HSE06 predicts that a sulfur substitutional adjacent to a tellurium substitutional (SSi–TeSi) in diamond cubic Si (space group Fd-3m, No. 227) has a binding energy (positive if they attract) (Fermi level at the valence band's top) of 0.60 eV, a binding energy (positive if they attract) (Fermi level at mid-gap) of 1.71 eV, a binding energy (positive if they attract) (Fermi level at the conduction band's bottom) of 1.94 eV and a binding energy (positive if they attract) (between neutral defects) of 1.94 eV.
HSE06 predicts that antisite silicon on the hafnium sublattice adjacent to a substitutional yttrium impurity at the hafnium site (SiHf–YHf) in zircon-type HfSiO$_4$ has a binding energy (positive if they attract) (Fermi level at mid-gap) of 0.11 eV, a binding energy (positive if they attract) (Fermi level at the conduction band's bottom) of -0.39 eV and a binding energy (positive if they attract) (between neutral defects) of 0.94 eV.
r²SCAN gives a substitutional aluminum impurity at the gallium site adjacent to a substitutional sulfur impurity at the nitrogen site (AlGa–SN) in wurtzite GaN a binding energy (positive if they attract) (Al_Ga(0) + S_N(+1) → Al_Ga–S_N(+1)) of -0.09 eV.
HSE06 gives a substitutional lanthanum impurity at the zirconium site adjacent to a substitutional silicon impurity at the zirconium site (LaZr–SiZr) in monoclinic ZrO$_2$ (space group P2$_1$/c, No. 14) (remark: the host may rearrange around La_Zr–Si_Zr(+2); the host may rearrange around La_Zr(+2)) a binding energy (positive if they attract) (Fermi level at the host's own trapped hole's level) of 0.72 eV.
HSE06 predicts that As on Si's site next to N on O's site in alpha-quartz SiO2 (space group P3221) has a binding energy (positive if they attract) (As_Si(+1) + N_O(0) → As_Si–N_O(+1)) of 0.60 eV and a binding energy (positive if they attract) (As_Si(+1) + N_O(-1) → As_Si–N_O(0)) of 2.76 eV.
HSE06 predicts that a substitutional aluminum impurity at the silicon site adjacent to hydrogen at an interstitial site (Al$_\text{Si}$–H$_\text{i}$) in ZrSiO$_4$ (space group I4$_1$/amd, No. 141) has a binding energy (positive if they attract) (Fermi level at the valence band's top) of 0.21 eV, a binding energy (positive if they attract) (Fermi level at mid-gap) of 0.76 eV, a binding energy (positive if they attract) (Fermi level at the host's own trapped electron's level) of -0.19 eV and a binding energy (positive if they attract) (between neutral defects) of 5.97 eV.
r²SCAN gives a substitutional titanium impurity at the aluminum site adjacent to hydrogen at an interstitial site (Ti$_\text{Al}$–H$_\text{i}$) in 2H-AlN a binding energy (positive if they attract) (Ti_Al(+1) + H_i(+1) → Ti_Al–H_i(+2)) of -0.58 eV, a binding energy (positive if they attract) (Ti_Al(+1) + H_i(-1) → Ti_Al–H_i(0)) of 1.31 eV, a binding energy (positive if they attract) (Ti_Al(0) + H_i(-1) → Ti_Al–H_i(-1)) of 0.72 eV and a binding energy (positive if they attract) (Ti_Al(-1) + H_i(-1) → Ti_Al–H_i(-2)) of 0.09 eV.
HSE06 gives a substitutional sulfur impurity at the oxygen site adjacent to a native oxygen interstitial (S$_\text{O}$–O$_\text{i}$) in monoclinic HfO$_2$ (space group P2$_1$/c, No. 14) a binding energy (positive if they attract) (S_O(0) + O_i(-2) → S_O–O_i(-2)) of 0.57 eV.
r²SCAN gives C on O's site next to interstitial Li in β-Ga2O3 (space group C2/m) (remark: C_O–Li_i(+5) may not be converged; the host may rearrange around C_O–Li_i(+5)) a binding energy (positive if they attract) (C_O(+4) + Li_i(+1) → C_O–Li_i(+5)) of -1.51 eV.
HSE06 predicts that a substitutional magnesium impurity at the boron site adjacent to a substitutional oxygen impurity at the nitrogen site (MgB–ON) in c-BN has a binding energy (positive if they attract) (Mg_B(-1) + O_N(+1) → Mg_B–O_N(0)) of 1.94 eV.
HSE06 predicts that a substitutional phosphorus impurity at the carbon site adjacent to a native carbon interstitial (P$_\text{C}$–C$_\text{i}$) in 4H-SiC has a binding energy (positive if they attract) (P_C(+1) + C_i(+1) → P_C–C_i(+2)) of -0.30 eV, a binding energy (positive if they attract) (P_C(+1) + C_i(0) → P_C–C_i(+1)) of 0.10 eV and a binding energy (positive if they attract) (P_C(+1) + C_i(-2) → P_C–C_i(-1)) of 1.01 eV.
r²SCAN gives a substitutional silicon impurity at the germanium site adjacent to a substitutional yttrium impurity at the germanium site (SiGe–YGe) in α-quartz GeO$_2$ (space group P3$_1$21, No. 152) (remark: Si_Ge–Y_Ge can rearrange into a lower defect; the host may rearrange around Si_Ge–Y_Ge(+2); Y_Ge can rearrange into a lower defect; the host may rearrange around Y_Ge(+2); a lower state of Y_Ge(+2) may be missing) a binding energy (positive if they attract) (Si_Ge(0) + Y_Ge(+2) → Si_Ge–Y_Ge(+2)) of 0.11 eV.
PBE0 predicts that Ga on Al's site next to Zn on Al's site in α-Al2O3 (space group R-3c) has a binding energy (positive if they attract) (Ga_Al(0) + Zn_Al(+1) → Ga_Al–Zn_Al(+1)) of 0.06 eV, a binding energy (positive if they attract) (Ga_Al(0) + Zn_Al(0) → Ga_Al–Zn_Al(0)) of 0.02 eV and a binding energy (positive if they attract) (Ga_Al(0) + Zn_Al(-1) → Ga_Al–Zn_Al(-1)) of 0.01 eV.
PBE0 gives Sn on In's site next to a vacancy of In in bixbyite In2O3 (space group Ia-3) a binding energy (positive if they attract) (Sn_In(+1) + v_In(-3) → Sn_In–v_In(-2)) of 1.21 eV.
HSE06 predicts that a substitutional chlorine impurity at the sulfur site adjacent to a sulfur-site vacancy (ClS–VS) in 2H-MoS$_2$ (space group P6$_3$/mmc, No. 194) (remark: Cl_S–v_S(+1) has its parts in two layers) has a binding energy (positive if they attract) (Fermi level at the valence band's top) of 0.00 eV.
HSE06 predicts that Li on Zn's site next to Si on Ga's site in InGaZnO4 (space group P2/m) (an ordered alloy) has a binding energy (positive if they attract) (Li_Zn(0) + Si_Ga(+1) → Li_Zn–Si_Ga(+1)) of 0.24 eV and a binding energy (positive if they attract) (Li_Zn(-1) + Si_Ga(+1) → Li_Zn–Si_Ga(0)) of 0.45 eV.
HSE06 predicts that a substitutional beryllium impurity at the gallium site adjacent to an antimony-site vacancy (BeGa–VSb) in zinc-blende GaSb (remark: the host may rearrange around Be_Ga–v_Sb(-2); v_Sb(-1) can rearrange into a lower defect; v_Sb can rearrange into a lower defect) has a binding energy (positive if they attract) (Fermi level at the conduction band's bottom) of 0.08 eV.
HSE06 gives a substitutional indium impurity at the zinc site adjacent to a substitutional lithium impurity at the zinc site (InZn–LiZn) in zincite (ZnO) (remark: Li_Zn probably holds its hole too weakly here) a binding energy (positive if they attract) (Fermi level at mid-gap) of 0.56 eV and a binding energy (positive if they attract) (Fermi level at the conduction band's bottom) of 0.56 eV.